First-principles data

We ran PBEsol+DMFT on monoclinic Mg$_{2}$ZrVN$_{4}$ (space group #10) and found that its Sommerfeld coefficient γ is 12.032 mJ/(mol K²).